Calculated properties

| Compound | Space group | Functional | Cell volume (Z = 4) [Å³] | Volume per atom [Å³] |
|---|---|---|---|---|
| VCrFeSi | F-43m | GGA-PBEsol | 180.1 | 11.26 |